Simulation summary

Crystal, Symmetry, Theory, Result
La₃SnN₂, "I4/mmm, no. 139", PBEsol, unit cell volume (12 atoms) 285.3 Å³
PtCu₃, "Pm3̄m, no. 221", LDA, volume of the unit cell (Z = 1) 47.80 Å³